Calculated properties

We ran PET-OMAD-S (machine-learned potential) on D022 TaAl3 and found that its unit cell volume (8 atoms) is 124.7 Å³.
When Nb5Mo (P4/mmm, No. 123) is calculated with r2SCAN+SOC, the unit cell volume (6 atoms) is 105.3 Å³.
We ran SevenNet-0+D3(BJ) (machine-learned potential) on LiNbRuPb (F-43m, No. 216) and found that its unit cell volume (16 atoms) is 257.7 Å³.
When V4Pd3AuNi16 (P-43m) is calculated with DFT (PBEsol), the unit cell volume (24 atoms) is 277.1 Å³.
When CuNi7 (Fm-3m, No. 225) is calculated with DFT (PBEsol), the unit cell volume (Z = 4) is 335.3 Å³.
We ran r2SCAN+rVV10 on Y8GeTe4S3 (R-3m, No. 166) and found that its unit cell volume (hexagonal axes) is 1219 Å³ and its number of formula units Z is 3.
When Sr2Ni5Cu5 (Pmmm, No. 47) is calculated with r2SCAN meta-GGA, the unit cell volume (12 atoms) is 176.3 Å³.
When In5Sb4As (Imm2, No. 44) is calculated with DFT (PBE), the unit cell volume is 701.2 Å³, the number of formula units Z is 2 and the volume per atom is 35.06 Å³.
When Mn4FePtNi4 (P4/m, No. 83) is calculated with PET-OMat-S (machine-learned potential), the unit cell volume (10 atoms) is 127.4 Å³ and the volume per atom is 12.74 Å³.
When WV2B6 (P6/mmm) is calculated with r2SCAN meta-GGA, the unit cell volume (9 atoms) is 72.98 Å³.
We ran r2SCAN+rVV10 on Ti7Co (Im-3m, No. 229) and found that its unit cell volume (16 atoms) is 251.4 Å³ and its volume per atom is 15.71 Å³.
We ran r2SCAN meta-GGA on ordered Cd0.5Zn0.5Se0.25Te0.75 (R3m, No. 160) and found that its unit cell volume (hexagonal axes, 24 atoms) is 727.4 Å³.
We ran PET-MAD-S 1.6 (machine-learned potential) on ScHfCu (P4/nmm, No. 129) and found that its unit cell volume is 114.9 Å³, its number of formula units Z is 2 and its volume per atom is 19.15 Å³.
When Pb2SeTe (Pmm2) is calculated with SCAN, the unit cell volume is 128.9 Å³, the number of atoms in the cell is 4 and the volume per atom is 32.23 Å³.
When Li2Te (P4/nmm, No. 129) is calculated with r2SCAN+rVV10, the unit cell volume (Z = 2) is 127.6 Å³.
We ran HSE06 hybrid DFT on MnTiF6 (R-3, No. 148) and found that its unit cell volume (hexagonal axes, Z = 3) is 377.2 Å³.